Q: What does HSE06+TS (on r2SCAN+D4's structures) give for monoclinic CuScHf3Ge4Se12 (P2_1, #4) (scheme: MBD-FI, parts: layers)?
A: The HSE06+TS exfoliation energy is 38.0 meV/Å².